DFT results

At the r2SCAN level, MoPt$_{3}$ (space group Pm-3m, cubic) shows a magnetic moment per formula unit of 2.09 μB. At the HSE06 level, K2SO3 (space group P-3m1) shows a magnetic moment per formula unit of 0.00 μB.